compound, space group, system, method, remark, result
m-hafnium oxide, -, Si–C defect pair (Si_Hf–C_O), HSE06, C_O–Si_Hf(+6) has rearranged away from the named sites; C_O–Si_Hf(+6) may not be converged; shallow levels aren't counted, maximum stable charge 6 e
cubic diamond (carbon), -, Ge–Be defect pair (Ge_C–Be_C), HSE06, shallow levels aren't counted, maximum stable charge 0 e; min. stable charge state -2 e
wurtzite AlN, P63mc, C on N's site next to a vacancy of Al, HSE06, C_N–v_Al(+5) can rearrange into a lower defect; C_N–v_Al(+5) may not be converged; C_N–v_Al can rearrange into a lower defect; shallow levels aren't counted, maximum stable charge 5 e
HZO, Pc, "Ga–Ga defect pair (Ga_Hf–Ga_Hf), ordered alloy structure", HSE06, the host may rearrange around Ga_Hf–Ga_Hf(+1); a lower state of Ga_Hf–Ga_Hf(+1) may be missing; shallow levels aren't counted, maximum stable charge 1 e